Calculated properties

At the r²SCAN level, the (001) face of Rh₃Bi₄ in C2/m, no. 12 (remark: on (001), next to Rh) shows a dissociative adsorption barrier of gas-phase CH₄ (r2SCAN) of 1.06 eV, a ΔE‡_diss(CH₄*, r²SCAN) of 1.13 eV, a r2SCAN transition-state energy for CH₄ dissociation of 1.06 eV and a dissociative chemisorption energy of CH₄ with fragments on neighbouring sites at the r²SCAN level of 0.93 eV.